{"formula": "Sc₂Sn₃Ti₃", "sg": "No. 193", "xc": "r²SCAN", "root-mean-square Fermi velocity [10⁵ m/s]": 1.84, "plasma frequency along a [eV]": 0.86, "plasma frequency along b [eV]": 0.86, "plasma frequency along c [eV]": 1.92}